Within r2SCAN, C36 HfZn2 (0001) (P6_3/mmc, hexagonal) (top layer Hf, then Zn) is found to have an electron work function of 3.66 eV.

Within r2SCAN, HfMoSi (112) (Pnma, orthorhombic) is found to have an electron work function of 4.26 eV.

Within r2SCAN, the (101) surface of TlCu2S2 (I4/mmm) (ending in S over Cu) is found to have an electron work function of 5.36 eV.

The (110) surface of NbW5 (Cmmm) (ending in half a plane of Nb over W) was studied in r2SCAN, where its electron work function equals 3.90 eV.

YHfPd6 (01-12) (R-3m, rhombohedral) was studied in r2SCAN, where its electron work function equals 4.35 eV.

The (100) surface of Mg13Co (C2/m) (ending in Mg over 2 Mg) was studied in r2SCAN, where its electron work function equals 3.78 eV.

The (100) surface of HoCu4In (F-43m) (ending in Ho over 2 Cu) was studied in r2SCAN, where its electron work function equals 3.04 eV.

Ba4ZnGaN4 (100) (I4_1/amd, tetragonal) was studied in r²SCAN+rVV10, where its electron work function equals 1.98 eV.

Within r2SCAN, MoSi2-type Ti2Zn (103) (I4/mmm, tetragonal) (top layer Ti2Zn, then Ti2Zn) is found to have an electron work function of 4.41 eV.

Within r²SCAN+rVV10, BaPd2Bi2 (100) (P2_1/m, monoclinic) (top layer Bi, then BaPdBi) is found to have an electron work function of 3.81 eV.

La9AlSn2 (100) (P4/mmm, tetragonal) (top layer La3AlSn2, then 6 La) was studied in r2SCAN, where its electron work function equals 2.56 eV.

TaCo4Al5 (101) (P4/mmm, tetragonal) (8.3 Å film) was studied in vdW-DF, where its electron work function equals 3.85 eV.